[r²SCAN] ordered LiAlSe0.5S1.5 (C2): Eg (r2SCAN, no SOC) = 3.84 eV
[r²SCAN] C16H30Al2N2O2 (P-1): Eg (r2SCAN, no SOC) = 2.80 eV
[r²SCAN] C13H17NO2S (P-1): Eg (r2SCAN, no SOC) = 3.31 eV
[r²SCAN] Na3BP2O8 (C2/c): Eg (r2SCAN, no SOC) = 6.04 eV